Computed values

1. NaLa5Se8 in I-4: r2SCAN+rVV10 shifted to the HSE06 gap n⊥c (λ = 589 nm) 3.04, refractive index along the c axis at 589 nm 3.06
2. Ba₂V₂OSe₂F₂ in I4/mmm, No. 139: r2SCAN shifted to the HSE06 gap n⊥c (λ = 589 nm) 2.36, refractive index along the c axis at 589 nm 2.16
3. Ba5OS4 in I4: r2SCAN+rVV10 shifted to the HSE06 gap n⊥c (λ = 589 nm) 2.17, refractive index along the c axis at 589 nm 2.18
4. TcAlGe in I4mm, No. 107: r2SCAN shifted to the HSE06 gap n⊥c (λ = 589 nm) 4.66, refractive index along the c axis at 589 nm 5.13